{"compound": "Sn3V", "space_group": "I4/mmm", "method": "AM05", "remark": "another spin order may be lower", "total spin moment [μB/formula unit]": 2.95}